{"compound": "tetragonal LaPd4Te2", "space_group": "P42/mnm, #136", "method": "DFT-r2SCAN", "R(450 nm) [%]": 42, "R(550 nm) [%]": 46, "R(633 nm) [%]": 50, "R(650 nm) [%]": 50}
{"compound": "orthorhombic Al2BaInMg", "space_group": "Imm2, #44", "method": "DFT-r2SCAN", "R(450 nm) [%]": 60, "R(550 nm) [%]": 55, "R(633 nm) [%]": 57, "R(650 nm) [%]": 57}
{"compound": "cubic FeNb3", "space_group": "Pm-3n, #223", "method": "DFT-r2SCAN", "R(450 nm) [%]": 63, "R(550 nm) [%]": 66, "R(633 nm) [%]": 70, "R(650 nm) [%]": 70}
{"compound": "orthorhombic La4Te3Zn", "space_group": "Cmmm, #65", "method": "r2SCAN+rVV10", "R(450 nm) [%]": 23, "R(550 nm) [%]": 21, "R(633 nm) [%]": 33, "R(650 nm) [%]": 36}
{"compound": "monoclinic Cu2GaPd8", "space_group": "C2/m, #12", "method": "DFT-r2SCAN", "R(450 nm) [%]": 58, "R(550 nm) [%]": 63, "R(633 nm) [%]": 66, "R(650 nm) [%]": 66}
{"compound": "cubic AgZn7", "space_group": "Fm-3m, #225", "method": "DFT-r2SCAN", "R(450 nm) [%]": 86, "R(550 nm) [%]": 89, "R(633 nm) [%]": 90, "R(650 nm) [%]": 90}
{"compound": "orthorhombic LaRhZn", "space_group": "Pnma, #62", "method": "DFT-r2SCAN", "R(450 nm) [%]": 56, "R(550 nm) [%]": 55, "R(633 nm) [%]": 52, "R(650 nm) [%]": 52}
{"compound": "hexagonal Ir2S6Ta9", "space_group": "P-62m, #189", "method": "DFT-r2SCAN", "R(450 nm) [%]": 46, "R(550 nm) [%]": 49, "R(633 nm) [%]": 52, "R(650 nm) [%]": 52}